Crystal  Symmetry  Method  Unit cell volume [Å³]  Number of atoms in the cell
NiAlGe  P4/nmm  PBEsol  85.11  6